Computed values

With DFT-r2SCAN, we obtain for Pd4CaB [Pnma] an E above hull of 31 meV/atom, a cohesive energy of 4.67 eV atom⁻¹, a DOS at the Fermi level of 0.29 per eV per atom, a Sommerfeld parameter γ from the bare DOS at E_F of 4.08 mJ/(mol K²) and a calculated density of 8.22 g/cm^3.